First-principles data

G0W0 from HSE06 with spin-orbit coupling predicts that rhombohedral Sb4Te3 [R-3m] has a signed inversion gap at the G0W0 level (negative when bands are inverted) of -0.99 eV.
r2SCAN predicts that trigonal Zr3CSbN [P-3m1] has an electronic density of states N(E_F) with SO coupling of 0.52 per eV per atom.
r2SCAN gives cubic calcium gallium fluoride CaGaF6 [Fm-3m] (remark: metallic, and in good metals electrons carry most of the heat) a Pugh ratio (K/G) of 4.01, a compressional wave velocity of 5.51 km/s, a transverse acoustic velocity of 2.38 km/s, a Debye velocity of 2.69 km/s, a Debye temperature θ_D of 308 K and a κ_ph,min of 0.85 W/m·K.
r2SCAN+U gives orthorhombic potassium sodium iron oxide K2NaFeO3 [Cmme] an elastic modulus c11 of 110 GPa, an elastic modulus c12 of 30.6 GPa, an elastic modulus c13 of 46.6 GPa, an elastic modulus c22 of 91.4 GPa, an elastic modulus c23 of 35.2 GPa and an elastic modulus c33 of 110 GPa.
HSE06 gives cubic potassium tantalum niobium oxide K4Ta3NbO12 [Im-3m] a computed minimum vertical band gap of 3.353 eV.
HSE06 + spin-orbit coupling gives monoclinic strontium yttrium scandium telluride SrYScTe4 [P2/m] an intrinsic S at T = 600 K (DOS scattering model) of 385 μV K⁻¹ and an intrinsic S at T = 900 K (DOS scattering model) of 250 μV K⁻¹.
r2SCAN+U predicts that UMo2O8 [Pban] has an a-axis hole effective mass of 0.84 m_e.
r2SCAN predicts that hexagonal LaScGa4 intermetallic [P6/mmm] has an electric field gradient V_zz at La of -1.31 ×10²¹ V/m², a lanthanum electric field gradient (EFG) asymmetry parameter of 0.00, a La quadrupolar coupling constant C_Q (absolute value) of 6.54 MHz, a position of the highest-frequency peak in the lanthanum NQR spectrum of 1.40 MHz, an electric field gradient V_zz at Sc of -1.03 ×10²¹ V/m² and a scandium electric field gradient (EFG) asymmetry parameter of 0.00.
HSE06 predicts that trigonal Na2Mg2Si2O7 [P-31m] has a volume of 10.7 Å3/atom.
r2SCAN predicts that tetragonal manganese nickel palladium nitride Mn6NiPdN2 [P4/mmm] has a bare intraband plasma frequency ħω_p of 3.03 eV, a minimum unscreened plasma energy over polarizations of 2.36 eV, a lowest volume plasmon energy E_p of 11.30 eV, a solar absorptance of an opaque sample of 48 %, a visible light transmittance of a 10 nm film of 27 % and a hyperbolic bandwidth of 0.00 eV.
HSE06@PBE predicts that triclinic rubidium orthosilicate [P-1] (-3% uniaxial deformation along [100]) has a computed minimum vertical band gap of 4.480 eV.
r2SCAN+U and HSE06 predicts that Gd5Mo2O12 [P1] has a static dielectric constant of 16.7.
r2SCAN gives orthorhombic zirconium tin telluride ZrSnTe4 [Cmc21] a net magnetization of 0.00 μ_B/atom.
HSE03 gives rhombohedral barium platinum gold arsenide Ba3PtAu2As3 [R32] a wavenumber of the lowest-lying optical phonon at the Brillouin zone centre (negative if imaginary) of 61.49 cm-1.
r2SCAN + spin-orbit coupling gives Na4AgAuAs2 [C2/m] a VB spin splitting of 0.00 meV, a VB spin-splitting coefficient α of 0.00 eV Å, a conduction-band spin splitting of 0.00 meV and a spin-splitting strength α in the conduction band of 0.00 eV Å.
r2SCAN+rVV10 gives triclinic C10H7ClN4O7 [P-1] a smallest carbon–carbon separation d_min of 1.38 Å and a nearest-neighbour C–Cl distance of 1.70 Å.
r2SCAN predicts that Mg14HfBi [P-6m2] has an electric field gradient V_zz at Hf of -2.18 ×10²¹ V/m², a hafnium electric field gradient (EFG) asymmetry parameter of 0.00, a Hf quadrupolar coupling constant C_Q (absolute value) of 177 MHz, a position of the highest-frequency peak in the hafnium NQR spectrum of 38.0 MHz, an electric field gradient V_zz at Bi of -8.45 ×10²¹ V/m² and a bismuth electric field gradient (EFG) asymmetry parameter of 0.00.
r2SCAN gives tetragonal LaTiNbIr2 intermetallic [I-4m2] a computed energy band gap of 0.00 eV.
r2SCAN+U predicts that orthorhombic manganese aluminate [Imma] has a net magnetization of 0.00 μ_B/atom.
r2SCAN with HSE06 band edges gives Zr5Ge3 on AlGaN2(000-1) (remark: this method failed its lab check) an n-type barrier height of 2.02 eV and a p-type barrier height of 2.17 eV.
r2SCAN and HSE06 gives triclinic copper(II) hexafluorozirconate [P-1] a highest polar LO phonon frequency of 659 cm-1.
r2SCAN predicts that tetragonal LaZrTaIr2 intermetallic [I-4m2] has a real part of the dielectric function at 633 nm of 2.4 and an imaginary permittivity ε″ at 633 nm of 22.
r2SCAN predicts that Zn substituting for Cu in GdAuCu4 [F-43m] (1 in 16) (remark: doubtful: it includes the strain energy of another functional's geometry) has a ΔE_sub of -0.22 eV.
r2SCAN+rVV10 predicts that trigonal magnesium tin arsenide MgSn4As5 [P3m1] has a n(Sn 5s) per atom summed over filled states of 1.5, a centre of gravity of the occupied Sn 5s states with respect to the Fermi energy of -7.41 eV, a n(Sn 5p) per atom summed over filled states of 2.2, a n(As 4s) per atom summed over filled states of 1.7, a centre of gravity of the occupied As 4s states with respect to the Fermi energy of -10.88 eV and a n(As 4p) per atom summed over filled states of 3.8.